Simulation summary

We ran DFT (r2SCAN) on dilute-limit Cu incorporation in WRh (No. 51) and found that its copper heat of solution is 0.57 eV, its solution energy of Cu at the solubility limit is 0.57 eV, its Cu solute misfit volume ΔV is -2.8 Å3 and its ΔH_sol(saturation) − ΔH_sol(elemental reference) is 0.00 eV.